Simulation summary

We ran PET-OMAD-S (machine-learned potential) on PdIn$_{2}$Sn$_{2}$ (I4mm) and found that its unit cell volume is 226.4 Å³ and its number of formula units Z is 2.